{"compound": "GdAl2", "space_group": "Fd-3m", "method": "DFT (LDA)", "calculated Eg [eV]": 0.00}
{"compound": "ZnSe3O9", "space_group": "Cc", "method": "DFT-HSE06", "calculated Eg [eV]": 4.85}
{"compound": "Mg2Pd5Au5", "space_group": "C2/m", "method": "DFT-r2SCAN", "calculated Eg [eV]": 0.00}
{"compound": "Na2Ba6Cr2Ru2O17", "space_group": "P6_3/mmc", "method": "DFT-HSE06", "calculated Eg [eV]": 2.32}
{"compound": "Mn2Zn5", "system": "thin film exposing the (001) face, ~10 Å slab cut parallel to {11-23} of the hexagonal parent structure, with Fe occupying the outermost Mn sites", "method": "DFT-r2SCAN", "calculated Eg [eV]": 0.00}
{"compound": "kasolite (PbUSiO6·H2O)", "method": "DFT-HSE06", "calculated Eg [eV]": 3.58}
{"compound": "NiSe2O5", "space_group": "Pbcn", "method": "DFT-HSE06", "calculated Eg [eV]": 4.05}
{"compound": "MoZrVS6", "space_group": "P3m1", "method": "DFT-HSE06", "calculated Eg [eV]": 0.00}